DFT results

r2SCAN+SOC predicts that cubic IrSrLiH₆ (space group F-43m, #216) has a valence split off energy of 0.56 eV, a valence spin splitting of 16 meV, a conduction spin splitting of 5 meV and a conduction spin splitting coefficient α of 0.14 eV Å.
r2SCAN+SOC gives cubic Cs₂SiCl₆ (space group Fm-3m, #225) a valence split off energy of 0.069 eV, a valence spin splitting of 0.00 meV, a valence spin splitting coefficient α of 0.00 eV Å, a conduction spin splitting of 0.00 meV and a conduction spin splitting coefficient α of 0.00 eV Å.
r2SCAN+SOC predicts that monoclinic ordered Mg₀.₅Cd₀.₅Se (space group Cm, #8) has a valence split off energy of 0.36 eV, a valence spin splitting of 0.00 meV, a valence spin splitting coefficient α of 0.08 eV Å and a conduction spin splitting of 0.00 meV.
r2SCAN+SOC predicts that cubic LuN (lutetium(III) nitride) (space group Fm-3m, #225) has a valence split off energy of 0.002 eV, a valence spin splitting of 0.00 meV, a valence spin splitting coefficient α of 0.00 eV Å, a conduction spin splitting of 0.00 meV and a conduction spin splitting coefficient α of 0.00 eV Å.
r2SCAN+SOC predicts that rhombohedral ordered Sr₀.₅Ca₀.₅O (space group R-3m, #166) has a valence split off energy of 0.051 eV, a valence spin splitting of 0.00 meV, a valence spin splitting coefficient α of 0.00 eV Å, a conduction spin splitting of 0.00 meV and a conduction spin splitting coefficient α of 0.00 eV Å.
r2SCAN+SOC predicts that Ba2ZnZrSe5 (space group Cmc21) has a valence split off energy of 0.32 eV, a valence spin splitting of 0.00 meV, a valence spin splitting coefficient α of 0.08 eV Å and a conduction spin splitting of 0.00 meV.
r2SCAN+SOC predicts that tetragonal AlTlLi₂Se₄ (space group I-4, #82) has a valence split off energy of 0.38 eV, a valence spin splitting of 0.00 meV, a conduction spin splitting of 0.00 meV and a conduction spin splitting coefficient α of 0.08 eV Å.
r2SCAN+SOC gives tetragonal AlInZnSe₄ (space group I-4, #82) a valence split off energy of 0.36 eV, a valence spin splitting of 0.00 meV, a conduction spin splitting of 0.00 meV and a conduction spin splitting coefficient α of 0.08 eV Å.